Computed values

hexagonal Br2 H1 La1 in P6₃/mmc by r2SCAN+rVV10 → ω_max(Γ) without LO-TO splitting 1019 cm⁻¹, dominant Raman peak position (120–400 cm⁻¹ window) 149 cm⁻¹, differential Raman cross-section per unit volume of the most intense peak between 120 and 400 cm⁻¹ 298.7 10⁻⁹ per cm and steradian, Raman area ratio A_peak/A_total (strongest peak within 120–400 cm⁻¹ over full spectrum) 54 %, combined scattering efficiency of all Raman peaks from 120 to 400 cm⁻¹ (longitudinal optical phonons omitted) 358.2 10⁻⁹ per cm and steradian